Simulation summary

r2SCAN+rVV10 run on triclinic OsHCl₆ in P1̄ finished: Curie–Weiss temperature = -188 K
r2SCAN+U+rVV10 run on monoclinic Mn₃Pb₅Cl₁₆ in Cm finished: Curie–Weiss temperature = 1.8 K